{"formula": "Hf3Nb3Pt2", "sg": "Pmm2, no. 25", "xc": "HSE06", "unit cell volume (Z = 1) [Å³]": 146.0}
{"formula": "BiSBr (bismuth sulfobromide)", "sg": "P21/m, no. 11", "xc": "rVV10", "unit cell volume (6 atoms) [Å³]": 188.4, "volume per atom [Å³]": 31.40}
{"formula": "Co3NiCu6", "sg": "C2, no. 5", "xc": "SevenNet-0 (machine-learned potential)", "unit cell volume (Z = 2) [Å³]": 226.5, "volume per atom [Å³]": 11.33}
{"formula": "Cu2HgSiS4", "sg": "I-42m", "xc": "vdW-DF2", "unit cell volume [Å³]": 345.4, "number of formula units Z": 2}
{"formula": "ScAg2Al", "sg": "Fm-3m", "xc": "r2SCAN", "unit cell volume [Å³]": 282.2, "number of formula units Z": 4}
{"formula": "Ag4Ta2AsPO12", "sg": "P1, no. 1", "xc": "PBEsol", "unit cell volume [Å³]": 279.4, "number of formula units Z": 1, "volume per atom [Å³]": 13.97}
{"formula": "MgCdHg2S4", "sg": "Cm, no. 8", "xc": "PBEsol", "unit cell volume (16 atoms) [Å³]": 391.1}
{"formula": "ScZr2Ru5B2", "sg": "P4/mbm", "xc": "r2SCAN", "unit cell volume [Å³]": 278.0, "number of atoms in the cell": 20, "volume per atom [Å³]": 13.90}
{"formula": "HfTaSi2", "sg": "Pmmm, no. 47", "xc": "PBEsol", "unit cell volume [Å³]": 64.62, "number of atoms in the cell": 4}
{"formula": "CsCaP", "sg": "R-3m, no. 166", "xc": "r2SCAN+rVV10", "unit cell volume (hexagonal axes) [Å³]": 657.0, "number of atoms in the cell": 18}
{"formula": "ordered Ge0.5Sn2.5N4", "sg": "F-43m, no. 216", "xc": "PET-OMat-S (machine-learned potential)", "unit cell volume (56 atoms) [Å³]": 731.0}
{"formula": "Nd3InN", "sg": "Pm-3m, no. 221", "xc": "r2SCAN+rVV10", "unit cell volume [Å³]": 128.4, "number of atoms in the cell": 5}
{"formula": "Ge2C", "sg": "I-4m2, no. 119", "xc": "r2SCAN", "unit cell volume [Å³]": 181.0, "number of formula units Z": 4}
{"formula": "Cd2HgZnS4", "sg": "P3m1", "xc": "PET-MAD-S 1.6+D3(BJ) (machine-learned potential)", "unit cell volume [Å³]": 189.2, "number of atoms in the cell": 8, "volume per atom [Å³]": 23.65}
{"formula": "EuIrSn2", "sg": "Cmcm, no. 63", "xc": "PBEsol", "unit cell volume [Å³]": 356.8, "number of atoms in the cell": 16}
{"formula": "KS", "sg": "P-62m", "xc": "PET-OMat-S (machine-learned potential)", "unit cell volume [Å³]": 377.7, "number of atoms in the cell": 12}
{"formula": "CdSrBiAsO6", "sg": "R3, no. 146", "xc": "HSE06", "unit cell volume (hexagonal axes, Z = 3) [Å³]": 392.2}
{"formula": "RuGa2", "sg": "Fddd, no. 70", "xc": "HSE06", "unit cell volume (24 atoms) [Å³]": 334.8}
{"formula": "ScPdGa2", "sg": "Cmcm, no. 63", "xc": "r2SCAN", "unit cell volume (Z = 4) [Å³]": 268.5}
{"formula": "TiIrGa5", "sg": "P4/mmm, no. 123", "xc": "PET-OMat-S (machine-learned potential)", "unit cell volume (7 atoms) [Å³]": 117.0}
{"formula": "SiGe4C", "sg": "P3m1, no. 156", "xc": "HSE06", "unit cell volume (6 atoms) [Å³]": 112.1}
{"formula": "rutile-type iridium oxide", "xc": "RPBE", "unit cell volume [Å³]": 66.16, "number of formula units Z": 2}
{"formula": "Li2CoTiO4", "sg": "C2, no. 5", "xc": "r2SCAN+U", "unit cell volume [Å³]": 143.7, "number of formula units Z": 2}
{"formula": "ScAlN2", "sg": "R-3m, no. 166", "xc": "PBEsol", "unit cell volume (hexagonal axes) [Å³]": 233.8, "number of formula units Z": 6}